{"compound": "AsInTe₃", "space_group": "P2₁/m", "method": "rev-vdW-DF2", "isolated-layer ionization energy IE (work function if metallic) [eV]": 5.182, "net magnetic moment per unit area of a freestanding monolayer [μB per nm²]": 0, "calculated bulk-to-monolayer band-gap widening [eV]": 0.00, "vacuum-level shift from one side of a freestanding layer to the other [eV]": 0.00}
{"compound": "InSiTe₃", "space_group": "P3̄1m", "method": "rev-vdW-DF2", "isolated-layer ionization energy IE (work function if metallic) [eV]": 5.396, "net magnetic moment per unit area of a freestanding monolayer [μB per nm²]": 0, "calculated difference between the minimum direct gap and the fundamental band gap of the freestanding monolayer [eV]": 0.04, "calculated bulk-to-monolayer band-gap widening [eV]": 0.60}